Calculated properties

Within HSE06, a random alloy of Ni0.875Cu0.125WO4 [P2/c] is found to have a theoretical energy gap of 3.23 eV. tetragonal Li3TaZn2As4 [P-42m, #111] (non-spin-polarized) was studied in HSEsol, where its theoretical energy gap equals 1.71 eV. Within N12, rhombohedral Sc2PN [R-3m, #166] is found to have a theoretical energy gap of 0.00 eV. FeTe3O7Cl [P21/c] was studied in HSE06, where its theoretical energy gap equals 3.36 eV. The (010) surface of IrP2 [P21/c] (11.6 Å film) was studied in HISS, where its theoretical energy gap equals 0.66 eV. In the lab, bulk IrP2 (arsenopyrite, P21/c) shows an optical gap of 1.0 eV (powder, 295 K, approximate, diffuse reflectance). Within r²SCAN, monoclinic Ba4HoPt3O12 [C2/m, #12] (remark: 4f levels left out) is found to have a theoretical energy gap of 0.00 eV. Within HSE06, hexagonal Ba7As3 [P63mc, #186] is found to have a theoretical energy gap of 0.00 eV. Within PBEsol, trigonal CoBi2O6 [P-31m, #162] is found to have a theoretical energy gap of 0.00 eV. Within HSE06, monoclinic Rb3TlNp2S6 [C2/m, #12] is found to have a theoretical energy gap of 1.57 eV. rhombohedral La2Si2Sb [R-3m, #166] was studied in r²SCAN, where its theoretical energy gap equals 0.00 eV. Within HSE06, triclinic DyInI3Br [P-1, #2] (remark: 4f levels left out) is found to have a theoretical energy gap of 3.23 eV. tetragonal AgAlSiSe4 [I-4, #82] was studied in r²SCAN, where its theoretical energy gap equals 2.32 eV.